DFT results

RhCo3 [R-3m]; DFT-PBE; unit cell volume (hexagonal axes) 143.4 Å³; number of atoms in the cell 12
SrLaCu2P2 [P-3m1]; rSCAN; unit-cell volume (Z = 1) 122.3 Å³